Simulation summary

We ran HSE06 on the Be_C–B_C pair in carbon (C) [Fd-3m, cubic] and found that its magnetic moment (q = 0) is 1 μ_B, its magnetic moment (q = -1) is 0 μ_B and its magnetic moment (q = -2) is 1 μ_B.